Computed values

* Ge6 Mo1 V2 in C222: DFT (r2SCAN) (remark: metallic, and in good metals electrons carry most of the heat) B/G 1.24, speed of sound (longitudinal) 6.17 km/s, transverse sound velocity 3.84 km/s, average elastic wave velocity v<sub>m</sub> 4.23 km/s, θ<sub>Debye</sub> 514 K, κ<sub>min</sub> 1.3 W m-1 K-1
* Cu1 Hf1 Mg1 Pd1 in F-43m: DFT (r2SCAN) (remark: metallic, and in good metals electrons carry most of the heat) B/G 2.72, speed of sound (longitudinal) 4.49 km/s, transverse sound velocity 2.23 km/s, average elastic wave velocity v<sub>m</sub> 2.50 km/s, θ<sub>Debye</sub> 293 K, κ<sub>min</sub> 0.77 W m-1 K-1
* Ag6 Al4 Y1 in P-6m2: DFT (r2SCAN) (remark: metallic, and in good metals electrons carry most of the heat) B/G 3.23, speed of sound (longitudinal) 4.41 km/s, transverse sound velocity 2.07 km/s, average elastic wave velocity v<sub>m</sub> 2.33 km/s, θ<sub>Debye</sub> 264 K, κ<sub>min</sub> 0.69 W m-1 K-1
* Ba2 Mg4 Sr3 in P-3m1: DFT (r2SCAN) (remark: metallic, and in good metals electrons carry most of the heat) B/G 2.09, speed of sound (longitudinal) 3.10 km/s, transverse sound velocity 1.67 km/s, average elastic wave velocity v<sub>m</sub> 1.87 km/s, θ<sub>Debye</sub> 161 K, κ<sub>min</sub> 0.30 W m-1 K-1
* Ba1 Mg1 S2 in Pnma: r2SCAN+rVV10 B/G 2.00, speed of sound (longitudinal) 4.66 km/s, transverse sound velocity 2.55 km/s, average elastic wave velocity v<sub>m</sub> 2.85 km/s, θ<sub>Debye</sub> 286 K, κ<sub>min</sub> 0.62 W m-1 K-1
* Ag5 Zn7 in C2/m: DFT (r2SCAN) (remark: metallic, and in good metals electrons carry most of the heat) B/G 3.82, speed of sound (longitudinal) 3.91 km/s, transverse sound velocity 1.72 km/s, average elastic wave velocity v<sub>m</sub> 1.94 km/s, θ<sub>Debye</sub> 232 K, κ<sub>min</sub> 0.66 W m-1 K-1
* In1 Sc1 Zr3 in Cmcm: DFT (r2SCAN) (remark: metallic, and in good metals electrons carry most of the heat) B/G 2.45, speed of sound (longitudinal) 4.55 km/s, transverse sound velocity 2.34 km/s, average elastic wave velocity v<sub>m</sub> 2.62 km/s, θ<sub>Debye</sub> 275 K, κ<sub>min</sub> 0.64 W m-1 K-1
* huntite-type ErFe3(BO3)4 in R32, no. 155: r2SCAN+U B/G 2.94, speed of sound (longitudinal) 7.49 km/s, transverse sound velocity 3.62 km/s, average elastic wave velocity v<sub>m</sub> 4.07 km/s, θ<sub>Debye</sub> 565 K, κ<sub>min</sub> 1.8 W m-1 K-1
* Cr1 Ge3 Pt4 Sr2 in P-4m2: DFT (r2SCAN) (remark: metallic, and in good metals electrons carry most of the heat) B/G 4.89, speed of sound (longitudinal) 3.66 km/s, transverse sound velocity 1.47 km/s, average elastic wave velocity v<sub>m</sub> 1.66 km/s, θ<sub>Debye</sub> 183 K, κ<sub>min</sub> 0.50 W m-1 K-1
* Y5Se5S2 in C2/m: r2SCAN+rVV10 (remark: metallic, and in good metals electrons carry most of the heat) B/G 2.01, speed of sound (longitudinal) 4.99 km/s, transverse sound velocity 2.73 km/s, average elastic wave velocity v<sub>m</sub> 3.05 km/s, θ<sub>Debye</sub> 311 K, κ<sub>min</sub> 0.69 W m-1 K-1
* Ag1 Rb1 S4 Sb2 in C2/c: r2SCAN+rVV10 B/G 2.11, speed of sound (longitudinal) 2.86 km/s, transverse sound velocity 1.54 km/s, average elastic wave velocity v<sub>m</sub> 1.72 km/s, θ<sub>Debye</sub> 169 K, κ<sub>min</sub> 0.36 W m-1 K-1
* In3 Pd2 Pt1 Sc3 in P-62m: DFT (r2SCAN) (remark: metallic, and in good metals electrons carry most of the heat) B/G 3.41, speed of sound (longitudinal) 4.25 km/s, transverse sound velocity 1.95 km/s, average elastic wave velocity v<sub>m</sub> 2.20 km/s, θ<sub>Debye</sub> 243 K, κ<sub>min</sub> 0.63 W m-1 K-1
* Ca8 Ga2 Si1 in C2/m: DFT (r2SCAN) (remark: metallic, and in good metals electrons carry most of the heat) B/G 1.52, speed of sound (longitudinal) 4.64 km/s, transverse sound velocity 2.75 km/s, average elastic wave velocity v<sub>m</sub> 3.04 km/s, θ<sub>Debye</sub> 291 K, κ<sub>min</sub> 0.58 W m-1 K-1
* La1 Mg2 Zn1 in F-43m: DFT (r2SCAN) (remark: metallic, and in good metals electrons carry most of the heat) B/G 1.60, speed of sound (longitudinal) 4.39 km/s, transverse sound velocity 2.56 km/s, average elastic wave velocity v<sub>m</sub> 2.84 km/s, θ<sub>Debye</sub> 294 K, κ<sub>min</sub> 0.64 W m-1 K-1
* Mo1 Ni5 Zn4 in P4/mmm: DFT (r2SCAN) (remark: metallic, and in good metals electrons carry most of the heat) B/G 2.21, speed of sound (longitudinal) 5.70 km/s, transverse sound velocity 3.03 km/s, average elastic wave velocity v<sub>m</sub> 3.38 km/s, θ<sub>Debye</sub> 442 K, κ<sub>min</sub> 1.3 W m-1 K-1
* Be1 F4 Na2 in P2<sub>1</sub>/c: DFT (r2SCAN) B/G 2.19, speed of sound (longitudinal) 5.12 km/s, transverse sound velocity 2.73 km/s, average elastic wave velocity v<sub>m</sub> 3.05 km/s, θ<sub>Debye</sub> 396 K, κ<sub>min</sub> 1.1 W m-1 K-1
* Ag6 Ba1 Sb2 in P4/mmm: DFT (r2SCAN) (remark: metallic, and in good metals electrons carry most of the heat) B/G 3.30, speed of sound (longitudinal) 3.09 km/s, transverse sound velocity 1.44 km/s, average elastic wave velocity v<sub>m</sub> 1.62 km/s, θ<sub>Debye</sub> 168 K, κ<sub>min</sub> 0.40 W m-1 K-1
* Zn4MnTe5 in I-4: r2SCAN+rVV10 B/G 2.33, speed of sound (longitudinal) 3.77 km/s, transverse sound velocity 1.97 km/s, average elastic wave velocity v<sub>m</sub> 2.20 km/s, θ<sub>Debye</sub> 214 K, κ<sub>min</sub> 0.46 W m-1 K-1
* F6 K1 P1 in R-3: DFT (r2SCAN) B/G 1.94, speed of sound (longitudinal) 3.53 km/s, transverse sound velocity 1.95 km/s, average elastic wave velocity v<sub>m</sub> 2.17 km/s, θ<sub>Debye</sub> 276 K, κ<sub>min</sub> 0.75 W m-1 K-1
* As1 Sn2 Te1 in P-3m1: r2SCAN+rVV10 (remark: metallic, and in good metals electrons carry most of the heat) B/G 3.22, speed of sound (longitudinal) 3.44 km/s, transverse sound velocity 1.61 km/s, average elastic wave velocity v<sub>m</sub> 1.81 km/s, θ<sub>Debye</sub> 179 K, κ<sub>min</sub> 0.41 W m-1 K-1
* BaAg2S2 in I4/mmm: DFT (r2SCAN) B/G 2.57, speed of sound (longitudinal) 3.87 km/s, transverse sound velocity 1.96 km/s, average elastic wave velocity v<sub>m</sub> 2.20 km/s, θ<sub>Debye</sub> 231 K, κ<sub>min</sub> 0.54 W m-1 K-1
* O3 Pd1 S1 in P2<sub>1</sub>/m: r2SCAN+rVV10 B/G 2.04, speed of sound (longitudinal) 4.26 km/s, transverse sound velocity 2.32 km/s, average elastic wave velocity v<sub>m</sub> 2.59 km/s, θ<sub>Debye</sub> 320 K, κ<sub>min</sub> 0.86 W m-1 K-1
* Mo1 Pt3 Si4 in Pnma: DFT (r2SCAN) (remark: metallic, and in good metals electrons carry most of the heat) B/G 2.11, speed of sound (longitudinal) 5.47 km/s, transverse sound velocity 2.95 km/s, average elastic wave velocity v<sub>m</sub> 3.29 km/s, θ<sub>Debye</sub> 399 K, κ<sub>min</sub> 1.0 W m-1 K-1
* Ag1 In2 Sc3 in P4/mmm: DFT (r2SCAN) (remark: metallic, and in good metals electrons carry most of the heat) B/G 2.26, speed of sound (longitudinal) 4.49 km/s, transverse sound velocity 2.37 km/s, average elastic wave velocity v<sub>m</sub> 2.65 km/s, θ<sub>Debye</sub> 283 K, κ<sub>min</sub> 0.66 W m-1 K-1
* Ba3BiIr2O9 in C2/c: DFT (r2SCAN) B/G 2.73, speed of sound (longitudinal) 4.66 km/s, transverse sound velocity 2.31 km/s, average elastic wave velocity v<sub>m</sub> 2.59 km/s, θ<sub>Debye</sub> 312 K, κ<sub>min</sub> 0.85 W m-1 K-1
* CaCu4Ge2 in R-3m: DFT (r2SCAN) (remark: metallic, and in good metals electrons carry most of the heat) B/G 2.31, speed of sound (longitudinal) 4.64 km/s, transverse sound velocity 2.43 km/s, average elastic wave velocity v<sub>m</sub> 2.72 km/s, θ<sub>Debye</sub> 321 K, κ<sub>min</sub> 0.83 W m-1 K-1
* ludwigite-type Ni<sub>5</sub>SnO<sub>4</sub>(BO<sub>3</sub>)<sub>2</sub> in Pnma: r2SCAN+U B/G 2.20, speed of sound (longitudinal) 7.19 km/s, transverse sound velocity 3.83 km/s, average elastic wave velocity v<sub>m</sub> 4.28 km/s, θ<sub>Debye</sub> 596 K, κ<sub>min</sub> 1.8 W m-1 K-1
* orthorhombic KSCN: DFT (r2SCAN) B/G 1.76, speed of sound (longitudinal) 4.14 km/s, transverse sound velocity 2.36 km/s, average elastic wave velocity v<sub>m</sub> 2.62 km/s, θ<sub>Debye</sub> 283 K, κ<sub>min</sub> 0.65 W m-1 K-1
* Mo1 N4 Sr3 in Pbca: DFT (r2SCAN) B/G 2.11, speed of sound (longitudinal) 4.87 km/s, transverse sound velocity 2.63 km/s, average elastic wave velocity v<sub>m</sub> 2.93 km/s, θ<sub>Debye</sub> 330 K, κ<sub>min</sub> 0.81 W m-1 K-1
* Al4 Au1 Cu3 Y2 in P-4m2: DFT (r2SCAN) (remark: metallic, and in good metals electrons carry most of the heat) B/G 2.22, speed of sound (longitudinal) 5.11 km/s, transverse sound velocity 2.71 km/s, average elastic wave velocity v<sub>m</sub> 3.03 km/s, θ<sub>Debye</sub> 346 K, κ<sub>min</sub> 0.86 W m-1 K-1
* Ca2 Nb1 O6 Rh1 in P2<sub>1</sub>/c: DFT (r2SCAN) B/G 2.11, speed of sound (longitudinal) 7.58 km/s, transverse sound velocity 4.09 km/s, average elastic wave velocity v<sub>m</sub> 4.56 km/s, θ<sub>Debye</sub> 598 K, κ<sub>min</sub> 1.7 W m-1 K-1
* Fe1 Lu2 S4 in Fd-3m: DFT (r2SCAN) B/G 2.37, speed of sound (longitudinal) 4.52 km/s, transverse sound velocity 2.35 km/s, average elastic wave velocity v<sub>m</sub> 2.63 km/s, θ<sub>Debye</sub> 277 K, κ<sub>min</sub> 0.64 W m-1 K-1